Calculated properties

triclinic Na7Al3O8 (No. 2), conduction electrons | HSE06 + spin-orbit coupling | maximum S²σ/τ at 300 K 2.7 ×10¹⁰ W/(m K² s) | maximum S²σ/τ at 600 K 7.7 ×10¹⁰ W/(m K² s) | maximum S²σ/τ at 900 K 14 ×10¹⁰ W/(m K² s)
monoclinic CaSn(AsO4)2 (No. 12), positive charge carriers (holes) | HSE06 + spin-orbit coupling | maximum S²σ/τ at 300 K 13 ×10¹⁰ W/(m K² s) | maximum S²σ/τ at 600 K 22 ×10¹⁰ W/(m K² s) | maximum S²σ/τ at 900 K 26 ×10¹⁰ W/(m K² s)
trigonal CaAlSiH (No. 156), positive charge carriers (holes) | HSE06 + spin-orbit coupling | maximum S²σ/τ at 300 K 5.4 ×10¹⁰ W/(m K² s) | maximum S²σ/τ at 600 K 21 ×10¹⁰ W/(m K² s) | maximum S²σ/τ at 900 K 48 ×10¹⁰ W/(m K² s)
Sr4Bi2O (P21/m), electrons | HSE06 + spin-orbit coupling | peak relaxation-time-normalized power factor at 300 K with S at least 100 μV K⁻¹ in absolute value 0.84 ×10¹⁰ W/(m K² s) | peak relaxation-time-normalized power factor at 600 K with S at least 100 μV K⁻¹ in absolute value 2.9 ×10¹⁰ W/(m K² s) | peak relaxation-time-normalized power factor at 900 K with S at least 100 μV K⁻¹ in absolute value 7.4 ×10¹⁰ W/(m K² s)
rock-salt SnS (Fm-3m), holes | r2SCAN + spin-orbit coupling (remark: The undoped crystal's own electrons and holes change the coefficient by 10 μV/K or more up to 10¹⁹ per cm³ at 300 K, up to 10²⁰ at 600 K and up to 10²⁰ at 900 K, and the second set's often at heavier doping and lower temperature too. Those values, of which some even have their sign reversed, hang on the gap, and on giving electrons and holes the same relaxation time. r2SCAN usually makes a gap too narrow. HSE06 gives these bands a gap of 0.15 eV) | maximum S²σ/τ at 300 K 17 ×10¹⁰ W/(m K² s) | maximum S²σ/τ at 600 K 53 ×10¹⁰ W/(m K² s) | maximum S²σ/τ at 900 K 100 ×10¹⁰ W/(m K² s)
monoclinic tungstia (WO3) (No. 14), conduction electrons | HSE06 + spin-orbit coupling | maximum S²σ/τ at 300 K 13 ×10¹⁰ W/(m K² s) | maximum S²σ/τ at 600 K 29 ×10¹⁰ W/(m K² s) | maximum S²σ/τ at 900 K 51 ×10¹⁰ W/(m K² s)
trigonal HfSeS (No. 156), positive charge carriers (holes) | HSE06 + spin-orbit coupling | peak relaxation-time-normalized power factor at 300 K with S at least 100 μV K⁻¹ in absolute value 5.4 ×10¹⁰ W/(m K² s)
orthorhombic RbSr4(BO3)3 (No. 40), conduction electrons | r2SCAN + spin-orbit coupling | maximum S²σ/τ at 300 K 2.9 ×10¹⁰ W/(m K² s) | maximum S²σ/τ at 600 K 8.0 ×10¹⁰ W/(m K² s) | maximum S²σ/τ at 900 K 14 ×10¹⁰ W/(m K² s)
tetragonal Mg2SnSiN4 (No. 121), conduction electrons | r2SCAN + spin-orbit coupling | maximum S²σ/τ at 300 K 2.1 ×10¹⁰ W/(m K² s) | maximum S²σ/τ at 600 K 5.7 ×10¹⁰ W/(m K² s) | maximum S²σ/τ at 900 K 10 ×10¹⁰ W/(m K² s)
Na5ReO6 (C2/m), holes | r2SCAN + spin-orbit coupling (remark: The holes are so heavy that they may hop rather than move in bands, which the calculation assumes) | maximum S²σ/τ at 300 K 12 ×10¹⁰ W/(m K² s) | maximum S²σ/τ at 600 K 11 ×10¹⁰ W/(m K² s) | maximum S²σ/τ at 900 K 10 ×10¹⁰ W/(m K² s)
trigonal InGeSe3 (No. 162), conduction electrons | HSE06 + spin-orbit coupling | maximum S²σ/τ at 300 K 1.5 ×10¹⁰ W/(m K² s) | maximum S²σ/τ at 600 K 4.3 ×10¹⁰ W/(m K² s) | maximum S²σ/τ at 900 K 10 ×10¹⁰ W/(m K² s)
monoclinic Ba3Si2As4 (No. 15), conduction electrons | r2SCAN + spin-orbit coupling (remark: The undoped crystal's own electrons and holes change the coefficient by 10 μV/K or more up to 10¹⁸ per cm³ at 900 K, and the second set's often at heavier doping and lower temperature too. Those values hang on the gap, and on giving electrons and holes the same relaxation time. r2SCAN usually makes a gap too narrow. HSE06 gives these bands a gap of 1.32 eV) | peak relaxation-time-normalized power factor at 300 K with S at least 100 μV K⁻¹ in absolute value 4.8 ×10¹⁰ W/(m K² s)
cubic BaSrCaSeO6 (No. 216), conduction electrons | HSE06 + spin-orbit coupling | peak relaxation-time-normalized power factor at 300 K with S at least 100 μV K⁻¹ in absolute value 2.9 ×10¹⁰ W/(m K² s) | peak relaxation-time-normalized power factor at 600 K with S at least 100 μV K⁻¹ in absolute value 8.0 ×10¹⁰ W/(m K² s)
AgIn3Sb2Te2 (P-4m2), electrons | HSE06 + spin-orbit coupling | maximum S²σ/τ at 300 K 1.5 ×10¹⁰ W/(m K² s) | maximum S²σ/τ at 600 K 6.4 ×10¹⁰ W/(m K² s) | maximum S²σ/τ at 900 K 16 ×10¹⁰ W/(m K² s)
bulk Janus 3R-molybdenum sulfoselenide, conduction electrons | r2SCAN + spin-orbit coupling (remark: The undoped crystal's own electrons and holes change the coefficient by 10 μV/K or more up to 10¹⁸ per cm³ at 900 K, and the second set's often at heavier doping and lower temperature too. Those values hang on the gap, and on giving electrons and holes the same relaxation time. r2SCAN usually makes a gap too narrow. HSE06 gives these bands a gap of 1.34 eV) | maximum S²σ/τ at 300 K 34 ×10¹⁰ W/(m K² s) | maximum S²σ/τ at 600 K 78 ×10¹⁰ W/(m K² s) | maximum S²σ/τ at 900 K 110 ×10¹⁰ W/(m K² s)
K2CuCl3 (Pnma), electrons | r2SCAN + spin-orbit coupling | maximum S²σ/τ at 300 K 2.7 ×10¹⁰ W/(m K² s) | maximum S²σ/τ at 600 K 8.4 ×10¹⁰ W/(m K² s) | maximum S²σ/τ at 900 K 14 ×10¹⁰ W/(m K² s)
orthorhombic BiInSe3 (No. 36), positive charge carriers (holes) | r2SCAN + spin-orbit coupling (remark: The undoped crystal's own electrons and holes change the coefficient by 10 μV/K or more up to 10¹⁸ per cm³ at 900 K, and the second set's often at heavier doping and lower temperature too. Those values hang on the gap, and on giving electrons and holes the same relaxation time. r2SCAN usually makes a gap too narrow. HSE06 gives these bands a gap of 1.15 eV) | maximum S²σ/τ at 300 K 16 ×10¹⁰ W/(m K² s) | maximum S²σ/τ at 600 K 33 ×10¹⁰ W/(m K² s) | maximum S²σ/τ at 900 K 43 ×10¹⁰ W/(m K² s)
rhombohedral strontium orthovanadate (Sr3V2O8) (No. 166), conduction electrons | r2SCAN + spin-orbit coupling | maximum S²σ/τ at 300 K 14 ×10¹⁰ W/(m K² s) | maximum S²σ/τ at 600 K 20 ×10¹⁰ W/(m K² s) | maximum S²σ/τ at 900 K 20 ×10¹⁰ W/(m K² s)
Bi2ZnTiO6 (Cm), electrons | HSE06 + spin-orbit coupling | maximum S²σ/τ at 600 K 10 ×10¹⁰ W/(m K² s) | maximum S²σ/τ at 900 K 21 ×10¹⁰ W/(m K² s)
tetragonal CsNaTe (No. 129), positive charge carriers (holes) | HSE06 + spin-orbit coupling | maximum S²σ/τ at 300 K 3.8 ×10¹⁰ W/(m K² s) | maximum S²σ/τ at 600 K 8.4 ×10¹⁰ W/(m K² s) | maximum S²σ/τ at 900 K 16 ×10¹⁰ W/(m K² s)
monoclinic MgZn3S4 (No. 6), conduction electrons | r2SCAN + spin-orbit coupling | maximum S²σ/τ at 300 K 1.9 ×10¹⁰ W/(m K² s) | maximum S²σ/τ at 600 K 5.2 ×10¹⁰ W/(m K² s) | maximum S²σ/τ at 900 K 9.3 ×10¹⁰ W/(m K² s)
monoclinic chromium difluoride dioxide (CrO2F2) (No. 14), positive charge carriers (holes) | r2SCAN + spin-orbit coupling (remark: The holes are so heavy that they may hop rather than move in bands, which the calculation assumes) | maximum S²σ/τ at 600 K 5.6 ×10¹⁰ W/(m K² s) | maximum S²σ/τ at 900 K 4.9 ×10¹⁰ W/(m K² s)
orthorhombic MgCd3Te4 (No. 38), positive charge carriers (holes) | r2SCAN + spin-orbit coupling | maximum S²σ/τ at 300 K 6.4 ×10¹⁰ W/(m K² s) | maximum S²σ/τ at 600 K 18 ×10¹⁰ W/(m K² s) | maximum S²σ/τ at 900 K 30 ×10¹⁰ W/(m K² s)
tetragonal indium(I) fluoride (InF) (No. 129), conduction electrons | HSE06 + spin-orbit coupling | maximum S²σ/τ at 300 K 1.2 ×10¹⁰ W/(m K² s) | maximum S²σ/τ at 600 K 4.6 ×10¹⁰ W/(m K² s) | maximum S²σ/τ at 900 K 11 ×10¹⁰ W/(m K² s)
monoclinic La3ONS2 (No. 12), positive charge carriers (holes) | HSE06 + spin-orbit coupling | maximum S²σ/τ at 300 K 14 ×10¹⁰ W/(m K² s) | maximum S²σ/τ at 600 K 19 ×10¹⁰ W/(m K² s) | maximum S²σ/τ at 900 K 20 ×10¹⁰ W/(m K² s)
kravtsovite (PdAg2S), positive charge carriers (holes) | HSE06 + spin-orbit coupling | maximum S²σ/τ at 300 K 0.40 ×10¹⁰ W/(m K² s) | maximum S²σ/τ at 600 K 1.4 ×10¹⁰ W/(m K² s) | maximum S²σ/τ at 900 K 2.9 ×10¹⁰ W/(m K² s)
monoclinic Cu2HgGeSeS3 (No. 8), positive charge carriers (holes) | r2SCAN + spin-orbit coupling (remark: The undoped crystal's own electrons and holes change the coefficient by 10 μV/K or more up to 10¹⁸ per cm³ at 300 K, up to 10¹⁹ at 600 K and up to 10²⁰ at 900 K, and the second set's often at heavier doping and lower temperature too. Those values, of which some even have their sign reversed, hang on the gap, and on giving electrons and holes the same relaxation time. r2SCAN usually makes a gap too narrow. HSE06 gives these bands a gap of 0.95 eV) | maximum S²σ/τ at 300 K 16 ×10¹⁰ W/(m K² s) | maximum S²σ/τ at 600 K 46 ×10¹⁰ W/(m K² s) | maximum S²σ/τ at 900 K 71 ×10¹⁰ W/(m K² s)
rock-salt stannous selenide, positive charge carriers (holes) | HSE06 + spin-orbit coupling | maximum S²σ/τ at 300 K 28 ×10¹⁰ W/(m K² s) | maximum S²σ/τ at 600 K 77 ×10¹⁰ W/(m K² s) | maximum S²σ/τ at 900 K 130 ×10¹⁰ W/(m K² s)
hexagonal LiBeSb (No. 186), positive charge carriers (holes) | HSE06 + spin-orbit coupling | maximum S²σ/τ at 300 K 4.0 ×10¹⁰ W/(m K² s) | maximum S²σ/τ at 600 K 12 ×10¹⁰ W/(m K² s) | maximum S²σ/τ at 900 K 22 ×10¹⁰ W/(m K² s)
trigonal BiPdSbO6 (No. 163), conduction electrons | r2SCAN + spin-orbit coupling (remark: The undoped crystal's own electrons and holes change the coefficient by 10 μV/K or more up to 10¹⁸ per cm³ at 900 K, and the second set's often at heavier doping and lower temperature too. Those values hang on the gap, and on giving electrons and holes the same relaxation time. r2SCAN usually makes a gap too narrow. HSE06 gives these bands a gap of 2.10 eV) | maximum S²σ/τ at 300 K 26 ×10¹⁰ W/(m K² s) | maximum S²σ/τ at 600 K 37 ×10¹⁰ W/(m K² s) | maximum S²σ/τ at 900 K 41 ×10¹⁰ W/(m K² s)
cubic calcium scandium oxide (CaSc2O4) (No. 227), positive charge carriers (holes) | r2SCAN + spin-orbit coupling | maximum S²σ/τ at 300 K 40 ×10¹⁰ W/(m K² s) | maximum S²σ/τ at 600 K 53 ×10¹⁰ W/(m K² s) | maximum S²σ/τ at 900 K 52 ×10¹⁰ W/(m K² s)
MgTa2S4 (Imm2), holes | HSE06 + spin-orbit coupling | maximum S²σ/τ at 300 K 4.1 ×10¹⁰ W/(m K² s) | maximum S²σ/τ at 600 K 15 ×10¹⁰ W/(m K² s) | maximum S²σ/τ at 900 K 31 ×10¹⁰ W/(m K² s)